compound  space group  theory  result
trigonal ordered Mg0.5Zn1.5PbTe3  P3m1, #156  PBEsol  unit cell volume (12 atoms) 405.4 Å³
rhombohedral LaCr3As3  R3m, #160  r2SCAN+rVV10  unit cell volume (hexagonal axes, 21 atoms) 418.1 Å³
Pr2Ga  Pnma  r2SCAN+rVV10  unit cell volume (Z = 4) 340.8 Å³
Zr2ZnAl3  R-3m  r²SCAN  unit cell volume (hexagonal axes, Z = 3) 310.9 Å³; volume per atom 17.27 Å³
monoclinic Y4Nb2Zn3C3  C2/c, #15  r²SCAN  unit cell volume (Z = 4) 876.0 Å³
orthorhombic Ga4P3SCl  Pca21, #29  r2SCAN+D4  unit cell volume 779.4 Å³; number of formula units Z 4
orthorhombic Ti3Ta2NbCu3Ru3  Cmm2, #35  r²SCAN  unit cell volume (Z = 2) 355.1 Å³
orthorhombic Sc2GaSb  Cmcm, #63  PBEsol  unit cell volume (Z = 4) 351.6 Å³
wurtzite InP  P63mc  MS2  unit cell volume 102.9 Å³; number of formula units Z 2
orthorhombic Ir5Ga  Cmmm, #65  r²SCAN  unit cell volume 170.8 Å³; number of formula units Z 2
cubic In4As3N  P-43m, #215  r²SCAN  unit cell volume (Z = 1) 197.5 Å³
Mg5Au3  I4/mcm  PET-OMat-S (machine-learned potential)  unit cell volume 615.6 Å³; number of formula units Z 4